Simulation summary

crystal & symmetry & case & functional & remark & result \\
\hline
fluorite-type nickel disilicide & - & Ni-vacancy-assisted migration of Ni-site Ta & r2SCAN meta-GGA & In r2SCAN the search met a form with two or more host atoms on other elements' sites, 1.7 eV under the path's top & migration barrier for 3D percolation 2.77 eV; maximum E$_{saddle}$ among steps that move the dopant 2.70 eV \\
amorphous AlN & - & interstitial Ag & HSE06 hybrid DFT & this method failed its lab check in oxides; a learned potential made the glass; often metastable & SD of the (+2/+1) level above E$_{V}$ over sites 0.50 eV \\
Cu$_{3}$Ir$_{4}$O$_{12}$ & Im$\bar{3}$ & - & r2SCAN meta-GGA & - & θ$_{CW}$ 182 K \\
Ta$_{2}$PtSe$_{7}$ & C2/m & - & r²SCAN + spin-orbit coupling & The undoped crystal's own electrons and holes change the coefficient by 10 μV/K or more up to 10²⁰ per cm³ at 300 K, up to 10²¹ at 600 K and up to 10²¹ at 900 K, and the second set's often at heavier doping and lower temperature too. Those values, of which some even have their sign reversed, hang on the overlap, and on giving electrons and holes the same relaxation time. r2SCAN can close a real gap. HSE06 gives these bands no gap & undoped Seebeck coefficient along the best-conducting direction at 300 K -17 μV K⁻¹; undoped Seebeck coefficient along the best-conducting direction at 600 K -28 μV K⁻¹; undoped Seebeck coefficient along the best-conducting direction at 900 K -35 μV K⁻¹; thermoelectric power of the undoped crystal along its second-best conducting axis at 300 K 11 μV K⁻¹; thermoelectric power of the undoped crystal along its second-best conducting axis at 600 K 33 μV K⁻¹; thermoelectric power of the undoped crystal along its second-best conducting axis at 900 K 55 μV K⁻¹ \\